DFT results

- trigonal Si3N4(10-10)/tetragonal Ca4Sb2O(001) stack: r2SCAN+rVV10 with HSE06 band edges valence band discontinuity ΔE_v (positive if higher in Si3N4) -2.36 eV, conduction band discontinuity ΔE_c (positive if higher in Si3N4) 2.42 eV
- R-3m YOF(0001) on R-3c TeO3(0001): r2SCAN+rVV10 with HSE06 band edges valence band discontinuity ΔE_v (positive if higher in YOF) 2.22 eV, conduction band discontinuity ΔE_c (positive if higher in YOF) 5.74 eV
- defect chalcopyrite ZnIn2Te4(001)/cubic ZnGa2O4(100) stack, coincidence cell 2: r2SCAN+rVV10 with HSE06 band edges valence band discontinuity ΔE_v (positive if higher in ZnIn2Te4) 2.91 eV, conduction band discontinuity ΔE_c (positive if higher in ZnIn2Te4) -0.0659 eV
- tetragonal RbN3(001)/cubic Si(100) stack: r2SCAN+rVV10 with HSE06 band edges valence band discontinuity ΔE_v (positive if higher in RbN3) -2.13 eV, conduction band discontinuity ΔE_c (positive if higher in RbN3) 2.31 eV